Computed values

When hexagonal Nb4AlC3 (0001) deposited on cubic GeTe (111) is calculated with r²SCAN+rVV10 (remark: this method failed a lab check: work of separation), the interface separation energy is 2.53 J m⁻².

We ran r²SCAN+rVV10 on orthorhombic SrBi2Ta2O9 (100) deposited on orthorhombic SiS2 (010) and found that its interface separation energy is 0.302 J m⁻², its shortest nearest-neighbour distance across the interface is 3.10 Å and its dipole potential step across the interface is 0.766 eV.

When tetragonal CdZnTe2 (100) [zincblende (110)] deposited on cubic FeSi (110) is calculated with r²SCAN+rVV10, the interface separation energy is 1.61 J m⁻², the shortest nearest-neighbour distance across the interface is 2.45 Å and the dipole potential step across the interface is -0.973 eV.

When Pmmn Cu3Sn(001) on P4/mbm V3B2(201) is calculated with r²SCAN+rVV10, the interface separation energy is 3.23 J m⁻², the shortest nearest-neighbour distance across the interface is 2.15 Å and the work function difference (Cu3Sn minus V3B2) is -0.01 eV.

We ran r²SCAN+rVV10 on bilayer h-BN (remark: this method failed a lab check: work of separation) and found that its separation work is 0.307 J m⁻².

We ran r²SCAN+rVV10 on rhombohedral Ca2AsI (10-14) deposited on cubic GaSb (110) and found that its interface separation energy is 0.58 J m⁻², its shortest nearest-neighbour distance across the interface is 2.55 Å and its dipole potential step across the interface is -1.14 eV.

We ran r²SCAN+rVV10 on hexagonal MnAs (10-11) deposited on orthorhombic Zr3AlN (001) and found that its interface separation energy is 2.72 J m⁻², its shortest nearest-neighbour distance across the interface is 2.50 Å and its work function difference (MnAs minus Zr3AlN) is 1.35 eV.

When loellingite FeAs2 (010) deposited on orthorhombic MgTe2O5 (110) is calculated with r²SCAN+rVV10, the interface separation energy is 0.812 J m⁻², the shortest nearest-neighbour distance across the interface is 1.80 Å and the dipole potential step across the interface is -0.631 eV.

We ran r²SCAN+rVV10 on cubic Ca (110) deposited on cubic CoAl (110) and found that its interface separation energy is 2.09 J m⁻², its shortest nearest-neighbour distance across the interface is 2.47 Å and its work function difference (Ca minus CoAl) is -2.10 eV.

We ran r²SCAN+rVV10 on cubic InSb (110) deposited on tetragonal AgAlSe2 (101) and found that its interface separation energy is 0.60 J m⁻², its shortest nearest-neighbour distance across the interface is 2.63 Å and its dipole potential step across the interface is -0.54 eV.

We ran r²SCAN+rVV10 on zircon-type HfSiO4 (100) deposited on monoclinic Y2SiO5 (10-1) and found that its interface separation energy is 1.81 J m⁻², its shortest nearest-neighbour distance across the interface is 2.12 Å and its dipole potential step across the interface is 1.61 eV.

When P42/mnm IrO2(100) on R-3m RbLaSe2(10-14) is calculated with r²SCAN+rVV10 (remark: this method failed a lab check: work of separation), the interface separation energy is 1.49 J m⁻².